First-principles data

AuAc (Pm-3m, No. 221)
functional: DFT (r2SCAN)
net magnetic moment: 0.00 μB/formula unit